Simulation summary

VNi$_2$AgS$_4$ (space group P$\bar{4}$2m) by HSE06 => unit cell volume (8 atoms) 176.7 Å³